First-principles data

According to r2SCAN with independent particles and HSE06's gap, at long wavelengths, Ca1 La2 Te4 [I-42d, tetragonal] (gap: HSE06, wavelength: 589, thickness: 500) has a long-wavelength refractive index (IPA) of 3.03 and a long-wavelength birefringence in the independent-particle approximation of 0.031. Experiment gives SrTiO3 (Pm-3m) a refractive index of 2.417 (at 580 nm). Experiment gives SrTiO3 (phase not stated) a size of the birefringence of 0.0024 (single crystal, fully 18O-substituted, approximate low-temperature maximum, under 1.40 kV/cm along [110], rotating analyzer). According to r2SCAN with independent particles and G0W0's gap, at long wavelengths, SrTiO3 (strontium titanium oxide) [R-3c, rhombohedral] (gap: G0W0, wavelength: 193, thickness: 500) has a long-wavelength refractive index (IPA) of 2.20 and a long-wavelength birefringence in the independent-particle approximation of 0.002.